formula & space group & theory & remark & net magnetic moment [μB per formula unit] \\
\hline
SrFeAlO$_4$ & C2 & PBE+U & - & 0.00 \\
Li2(NH3)2Te & P-3m1 & vdW-DF3-opt2 & - & 0.00 \\
Tl$_2$YOsO$_7$ & Cmmm & r2SCAN & - & 0.00 \\
Ba$_2$ZrB$_4$O$_{10}$ & C2 & r2SCAN & - & 0.00 \\
TiIn & P$\bar{6}$m2 & r2SCAN & another spin order may be lower & 1.12 \\
Pb5Mn2O9 & Cm & r2SCAN+U & the magnetic order is undecided & 0.00 \\
CrTe$_{16}$Se$_7$O$_{56}$ & Cm & HSE06+D3 & - & 0.00 \\
MnFeAuC & P2/m & r2SCAN & another spin order may be lower & 4.70 \\
Zr$_4$V$_4$Ge$_3$Si & P4mm & r2SCAN & - & 0.00 \\
LiTb$_3$MgNi$_3$ & Cm & r2SCAN & 4f moments left out & 0.00 \\
Cd$_2$Mn$_2$O$_7$ & Fd$\bar{3}$m & HSE03 & another spin order may be lower & 4.00 \\
Ra$_2$BiTaO$_6$ & I4/m & r2SCAN & - & 0.00 \\
Zn2SiAs2Se & I-4m2 & r2SCAN & - & 0.00 \\
Pd$_2$Te$_2$I & P$\bar{3}$m1 & r2SCAN+rVV10 & - & 0.00 \\
rhodium monotelluride & P6$_3$/mmc & r2SCAN+rVV10 & - & 0.00 \\
Mg$_3$Au$_2$Zn & P$\bar{3}$m1 & r2SCAN & - & 0.00 \\
mercury monoxide & I4/m & r2SCAN+rVV10 & - & 0.00 \\
MnCoB & Pnma & r2SCAN & - & 4.5 \\
TlCu$_2$S$_2$ & I4/mmm & r2SCAN+rVV10 & - & 0.00 \\
RbLiMnTe$_2$ & I$\bar{4}$m2 & r2SCAN+rVV10 & - & 0.00 \\
C8H28F10N4O2Ti2 & P21/c & PBEsol & not the ground state & 2.00 \\
Zr$_2$WTiO$_8$ & Pm & LDA & - & 0.00 \\
BiSbO$_3$ & P4$_1$ & r2SCAN & - & 0.00 \\
Ni5B3 & I4/mcm & r2SCAN & - & 0.00 \\
mercury(II) telluride & F$\bar{4}$3m & HSE06+D3 & - & 0.00 \\
Ca$_3$Al$_2$As$_2$Se$_2$ & R$\bar{3}$m & r2SCAN+rVV10 & - & 0.00 \\
Zr$_2$Re$_3$Zn & P6$_3$/mmc & r2SCAN & - & 0.00 \\
NiIn2Te4 & P-3m1 & r2SCAN & - & 0.00 \\
TaRe3C2 & P-6m2 & r2SCAN & - & 0.00 \\
NaAg$_2$VF$_6$ & P2$_1$/c & r2SCAN & another spin order may be lower & 2.0 \\
La$_2$NiHfO$_6$ & P4/mmm & PBEsol & doubtful; another spin order may be lower & 0.56 \\
pyrochlore Ca$_2$Ir$_2$O$_7$ & - & r2SCAN & - & 0.91 \\